Computed values

Crystal	Symmetry	Functional	Result	experimental value
strontium copper iron oxide Sr$_4$CuFe$_3$O$_{12}$	P4/mmm	r2SCAN+U	shear modulus of elasticity 88 GPa; elastic modulus 221 GPa	-
silver gold selenide AgAuSe$_2$	C2/m	r2SCAN	shear modulus of elasticity 11.4 GPa; elastic modulus 30.8 GPa; ν 0.35; ρ 8.28 g/cc; bulk modulus −V(∂P/∂V) 26.8 GPa; universal anisotropy index (5G_V/G$_R$ + K$_V$/K$_R$ − 6) 8.8	-
nickel manganese telluride NiMn$_2$Te$_4$	Fd-3m	r2SCAN	shear modulus of elasticity 21.0 GPa; elastic modulus 55.6 GPa; ν 0.32; ρ 6.43 g/cc; bulk modulus −V(∂P/∂V) 52.0 GPa; universal anisotropy index (5G_V/G$_R$ + K$_V$/K$_R$ − 6) 0.07	-
Ni2In-type Zr$_2$Al	-	r2SCAN	shear modulus of elasticity 58.6 GPa; elastic modulus 149 GPa; ν 0.27; ρ 5.64 g/cc; bulk modulus −V(∂P/∂V) 107 GPa; universal anisotropy index (5G_V/G$_R$ + K$_V$/K$_R$ − 6) 0.22	Zr2Al (phase not stated): density = 5.654 g/cm³ (X-ray density)
manganese tantalum niobium sulfide MnTa$_2$NbS$_6$	P-1	r2SCAN	shear modulus of elasticity 46 GPa; elastic modulus 111 GPa	-
intermetallic Pa$_2$Co$_2$Al	P4/mbm	r2SCAN	shear modulus of elasticity 52 GPa; elastic modulus 139 GPa	-
calcium palladium vanadium oxide CaPd$_3$V$_4$O$_{12}$	R-3	r2SCAN+U	shear modulus of elasticity 104 GPa; elastic modulus 270 GPa; ν 0.30; ρ 6.15 g/cc; bulk modulus −V(∂P/∂V) 225 GPa; universal anisotropy index (5G_V/G$_R$ + K$_V$/K$_R$ − 6) 0.11	-
intermetallic La$_5$YAl$_6$	Immm	r2SCAN	shear modulus of elasticity 29.9 GPa; elastic modulus 75.6 GPa; ν 0.26; ρ 4.86 g/cc; bulk modulus −V(∂P/∂V) 53.2 GPa; universal anisotropy index (5G_V/G$_R$ + K$_V$/K$_R$ − 6) 3.0	-
hafnium nickel indium antimonide Hf$_2$Ni$_2$InSb	I-42d	r2SCAN	shear modulus of elasticity 82.6 GPa; elastic modulus 206 GPa; ν 0.25; ρ 10.5 g/cc; bulk modulus −V(∂P/∂V) 136 GPa; universal anisotropy index (5G_V/G$_R$ + K$_V$/K$_R$ − 6) 0.04	-
intermetallic V$_3$Pd$_7$	C2/m	r2SCAN	shear modulus of elasticity 77.9 GPa; elastic modulus 204 GPa; ν 0.31; ρ 10.2 g/cc; bulk modulus −V(∂P/∂V) 175 GPa; universal anisotropy index (5G_V/G$_R$ + K$_V$/K$_R$ − 6) 0.75	-
PtGaO2	R-3m	r2SCAN	shear modulus of elasticity 95.2 GPa; elastic modulus 250 GPa; ν 0.31; ρ 11 g/cc; bulk modulus −V(∂P/∂V) 212 GPa; universal anisotropy index (5G_V/G$_R$ + K$_V$/K$_R$ − 6) 1.4	-
Ca3Ta4Nb2O12	Pmm2	r2SCAN	shear modulus of elasticity 91 GPa; elastic modulus 233 GPa	-
Y4Se3S	I4/mmm	r2SCAN	shear modulus of elasticity 41 GPa; elastic modulus 105 GPa	-
orthorhombic lanthanum titanium trioxide	Pnma	r2SCAN+rVV10	shear modulus of elasticity 73 GPa; elastic modulus 191 GPa	-
B2 Ni1 Os4 Sc2 W1	P4/mbm	PBEsol	shear modulus of elasticity 147 GPa; elastic modulus 376 GPa	-
Tl4V2O7	P-3m1	r2SCAN+rVV10	shear modulus of elasticity 17 GPa; elastic modulus 46 GPa	-
calcium vanadium oxide CaV$_2$O$_5$	Pmmn	r2SCAN+U	shear modulus of elasticity 49 GPa; elastic modulus 122 GPa	-
TaNb2Au	Cmmm	r2SCAN	shear modulus of elasticity 58.2 GPa; elastic modulus 158 GPa; ν 0.36; ρ 13.2 g/cc; bulk modulus −V(∂P/∂V) 186 GPa; universal anisotropy index (5G_V/G$_R$ + K$_V$/K$_R$ − 6) 0.61	-
lithium nickel oxide LiNi$_3$O$_4$	C2/m	r2SCAN+U	shear modulus of elasticity 96 GPa; elastic modulus 244 GPa	-
calcium rhodium tin antimonide Ca$_2$Rh$_4$SnSb$_3$	P-4m2	r2SCAN	shear modulus of elasticity 31.0 GPa; elastic modulus 84.9 GPa; ν 0.37; ρ 7.69 g/cc; bulk modulus −V(∂P/∂V) 108 GPa; universal anisotropy index (5G_V/G$_R$ + K$_V$/K$_R$ − 6) 0.12	-
AgZn2InSe4	R3m	r2SCAN+rVV10	shear modulus of elasticity 20 GPa; elastic modulus 54 GPa	-
hafnium gallium carbide Hf$_5$Ga$_2$C$_3$	R-3m	r2SCAN	shear modulus of elasticity 122 GPa; elastic modulus 292 GPa	-
intermetallic V$_2$Ni$_2$In	P4/mbm	r2SCAN	shear modulus of elasticity 60 GPa; elastic modulus 158 GPa	-
Cl2 O5 Ra3 Tl2	I4/mmm	r2SCAN	shear modulus of elasticity 26.3 GPa; elastic modulus 69.5 GPa; ν 0.32; ρ 8.11 g/cc; bulk modulus −V(∂P/∂V) 62.2 GPa; universal anisotropy index (5G_V/G$_R$ + K$_V$/K$_R$ − 6) 0.84	-